Calculated properties

* BaAs2S4 [P21/c]: r2SCAN+rVV10 shifted to the HSE06 gap computed onset above band gap 0.34 eV, onset of direct absorption at 10 per μm 2.96 eV, direct absorption at 589 nm 0.00 per μm, efficiency of an ideal solar cell 0.5 μm thick by direct absorption 11.4 %
* SrMgAsH [P4/nmm]: r2SCAN shifted to the HSE06 gap computed onset above band gap 0.51 eV, onset of direct absorption at 10 per μm 3.31 eV, direct absorption at 589 nm 0.0093 per μm, efficiency of an ideal solar cell 0.5 μm thick by direct absorption 11.1 %
* Rb2Au2ZrSe4 [C222]: r2SCAN+rVV10 shifted to the HSE06 gap computed onset above band gap 0.24 eV, onset of direct absorption at 10 per μm 2.91 eV, direct absorption at 589 nm 1.4 per μm, efficiency of an ideal solar cell 0.5 μm thick by direct absorption 18.9 %
* FrBrCl [I4/mmm]: r2SCAN+rVV10 shifted to the HSE06 gap computed onset above band gap 0.00 eV, onset of direct absorption at 10 per μm 3.31 eV, direct absorption at 589 nm 0.00 per μm, efficiency of an ideal solar cell 0.5 μm thick by direct absorption 2.3 %
* SrYAgSe3 [P21/m]: r2SCAN+rVV10 shifted to the HSE06 gap computed onset above band gap 0.63 eV, onset of direct absorption at 10 per μm 3.31 eV, direct absorption at 589 nm 0.21 per μm, efficiency of an ideal solar cell 0.5 μm thick by direct absorption 12.5 %
* NiP5O14 [P21/c]: r2SCAN+U shifted to the HSE06 gap computed onset above band gap 0.02 eV, onset of direct absorption at 10 per μm 0.95 eV, direct absorption at 589 nm 1.7 per μm, efficiency of an ideal solar cell 0.5 μm thick by direct absorption 26.9 %
* V3O5 [P-1]: r2SCAN+U shifted to the HSE06 gap computed onset above band gap 0.10 eV, onset of direct absorption at 10 per μm 2.02 eV, direct absorption at 589 nm 13 per μm, efficiency of an ideal solar cell 0.5 μm thick by direct absorption 23.6 %
* Na3CuTi2S6 [C2/m]: r2SCAN shifted to the HSE06 gap computed onset above band gap 0.06 eV, onset of direct absorption at 10 per μm 1.27 eV, direct absorption at 589 nm 15 per μm, efficiency of an ideal solar cell 0.5 μm thick by direct absorption 31.5 %
* AcAuAsH [P3m1]: r2SCAN shifted to the HSE06 gap computed onset above band gap 0.61 eV, onset of direct absorption at 10 per μm 1.41 eV, direct absorption at 589 nm 29 per μm, efficiency of an ideal solar cell 0.5 μm thick by direct absorption 6.9 %
* PaV3O6 [R3]: r2SCAN+U shifted to the HSE06 gap computed onset above band gap 0.00 eV, onset of direct absorption at 10 per μm 1.76 eV, direct absorption at 589 nm 23 per μm, efficiency of an ideal solar cell 0.5 μm thick by direct absorption 30.9 %
* Cs2HgOsF6 [C2/m]: r2SCAN shifted to the HSE06 gap computed onset above band gap 2.06 eV, onset of direct absorption at 10 per μm 4.44 eV, direct absorption at 589 nm 0.00 per μm, efficiency of an ideal solar cell 0.5 μm thick by direct absorption 1.3 %
* Ca11Fe2N10 [Cm]: r2SCAN shifted to the HSE06 gap computed onset above band gap 0.49 eV, onset of direct absorption at 10 per μm 2.96 eV, direct absorption at 589 nm 1.5 per μm, efficiency of an ideal solar cell 0.5 μm thick by direct absorption 18.7 %
* Ba5BiSbO2 [P4/mmm]: r2SCAN+rVV10 shifted to the HSE06 gap computed onset above band gap 0.23 eV, onset of direct absorption at 10 per μm 1.92 eV, direct absorption at 589 nm 12 per μm, efficiency of an ideal solar cell 0.5 μm thick by direct absorption 22.9 %
* C18H17N3 [P-1]: r2SCAN+rVV10 shifted to the HSE06 gap computed onset above band gap 0.02 eV, onset of direct absorption at 10 per μm 2.33 eV, direct absorption at 589 nm 0.00 per μm, efficiency of an ideal solar cell 0.5 μm thick by direct absorption 15.3 %
* FeSeO4 (ferrous selenate) [Pnma]: r2SCAN+U shifted to the HSE06 gap computed onset above band gap 0.92 eV, onset of direct absorption at 10 per μm 5.17 eV, direct absorption at 589 nm 0.00 per μm, efficiency of an ideal solar cell 0.5 μm thick by direct absorption 1.1 %
* LiNiCl4 [P-1]: r2SCAN+U+rVV10 shifted to the HSE06 gap computed onset above band gap 0.10 eV, onset of direct absorption at 10 per μm 1.65 eV, efficiency of an ideal solar cell 0.5 μm thick by direct absorption 28.3 %